Simulation summary

* Si<sub>2</sub>GeO<sub>6</sub> (C2, no. 5): SevenNet-0 (machine-learned potential) conventional cell volume (Z = 2) 246.6 Å³, volume per atom 13.70 Å³